Computed values

PBE0 gives tetragonal LaCrCl₂F₄ in I4/mmm (FM) a net moment of 0.4 μB/atom.
DFT (r2SCAN) predicts that Ti2Cu2In in P4/mbm has a net moment of 0.0 μB/atom.
r2SCAN+rVV10 gives orthorhombic Sr₂U(SeH)Se₄ in Cmc2₁ a net moment of 0.0 μB/atom.
DFT (r2SCAN) gives monoclinic YAg₂ScO₄ in P2₁/m a net moment of 0.0 μB/atom.
PBE+U gives monoclinic europium(III) tungstate in C2/c a net moment of 0.7 μB/atom.
r2SCAN+U predicts that cubic NaCu₆InO₈ in Pm3̄ has a net moment of 0.0 μB/atom.
r2SCAN+U+rVV10 predicts that orthorhombic KVCl₅ in Imm2 has a net moment of 0.1 μB/atom.
When FePt3 (disordered, Fm-3m) is measured, the saturation moment per atom is 1 μB (disordered by plastic deformation, 24.9 at.% Fe). B3LYP gives L12 FePt3 in Pm-3m a net moment of 1.3 μB/atom.
DFT (r2SCAN) predicts that monoclinic Fe₄CoRh in C2/m has a net moment of 2.4 μB/atom.
r2SCAN+U predicts that Li2VOF4 in Cc has a net moment of 0.1 μB/atom.
DFT (r2SCAN) gives Mg2FeIrP2 in Ibam a net moment of 0.0 μB/atom.
HSEsol gives Ag18Bi5RhSe18 in P1 a net moment of 0.0 μB/atom.
DFT (r2SCAN) predicts that ZrTi2Se4 in C2/m has a net moment of 0.3 μB/atom.
DFT (r2SCAN) predicts that Ag3BiF7 in Cm has a net moment of 0.0 μB/atom.
DFT (r2SCAN) predicts that tetragonal Mg₂WCo₅B₂ in P4/mbm has a net moment of 0.0 μB/atom.
r2SCAN+rVV10 predicts that triclinic TcHBrCl₆ in P1 has a net moment of 0.0 μB/atom.
hybrid DFT (HSE06) gives ZnGaGeN3 in Cc a net moment of 0.0 μB/atom.
DFT (r2SCAN) predicts that tetragonal BTO has a net moment of 0.0 μB/atom.
DFT (r2SCAN) gives orthorhombic LiZnCl₃ in Cmc2₁ a net moment of 0.0 μB/atom.
DFT (r2SCAN) predicts that monoclinic Ba₃GaN₃ in P2₁/c has a net moment of 0.0 μB/atom.
DFT (r2SCAN) gives orthorhombic ScCoP in Pnma a net moment of 0.3 μB/atom.
DFT (r2SCAN) gives orthorhombic MnIr₆Ga₅ in Cmmm a net moment of 0.4 μB/atom.
r2SCAN+U+rVV10 gives CuMnBr5 in C2/c a net moment of 0.4 μB/atom.
DFT (r2SCAN) gives tetragonal Ta₂Zn₃Al₁₄Si in P4/mmm a net moment of 0.0 μB/atom.
DFT (r2SCAN) gives trigonal HfAlCN in P3m1 a net moment of 0.0 μB/atom.
OFR2 predicts that tetragonal FePtPdMn in I4̄m2 has a net moment of 0.1 μB/atom.
DFT (r2SCAN) gives trigonal TlCuTcF₆ in P312 a net moment of 0.3 μB/atom.
DFT (r2SCAN) predicts that tetragonal MgFeAg₂ in I4/mmm has a net moment of 0.7 μB/atom.
optB86b-vdW gives orthorhombic yttrium(III) telluride in Cmcm a net moment of 0.0 μB/atom.
DFT (r2SCAN) gives tetragonal Ta₃Nb₂Ir₁₅ in P4/mmm a net moment of 0.0 μB/atom.
DFT (r2SCAN) gives RbCuInF6 in Imma a net moment of 0.0 μB/atom.
r2SCAN+U gives orthorhombic Ag₃FeF₇ in Cmmm a net moment of 0.0 μB/atom.